Calculated properties

* antifluorite K2ReCl6 (Fm-3m): PBEsol (remark: not the ground state) unit cell volume 933.9 Å³, number of atoms in the cell 36, volume per atom 25.94 Å³